{"formula": "Ba2Cu2O3", "sg": "C2/m, no. 12", "xc": "r2SCAN", "conventional cell volume (14 atoms) [Å³]": 295.5}
{"formula": "V2W2O11", "sg": "C2/m, no. 12", "xc": "r²SCAN+rVV10", "conventional cell volume [Å³]": 390.6, "number of atoms in the cell": 30}
{"formula": "K3PS2Se2", "sg": "Fmm2, no. 42", "xc": "PET-OMAD-S (machine-learned potential)", "conventional cell volume (Z = 4) [Å³]": 914.7}
{"formula": "AuLi2F3", "sg": "I4/mmm, no. 139", "xc": "PBEsol", "remark": "doubtful: it relaxed to a cell whose proportions differ from the given one's by over 8%", "conventional cell volume (12 atoms) [Å³]": 148.2}
{"formula": "Ti8Fe3Ag", "sg": "P4/mmm", "xc": "PET-OMat-S (machine-learned potential)", "conventional cell volume (Z = 1) [Å³]": 179.6, "volume per atom [Å³]": 14.97}
{"formula": "BaMgIn3", "sg": "I-4m2, no. 119", "xc": "OFR2", "conventional cell volume [Å³]": 285.2, "number of formula units Z": 2}
{"formula": "FeCo2PtNi4", "sg": "Pmmm, no. 47", "xc": "PBEsol", "conventional cell volume (8 atoms) [Å³]": 89.21}
{"formula": "CaGeO3 perovskite", "sg": "Pnma", "xc": "MACE-MPA-0 (machine-learned potential)", "conventional cell volume [Å³]": 215.5, "number of atoms in the cell": 20, "volume per atom [Å³]": 10.77}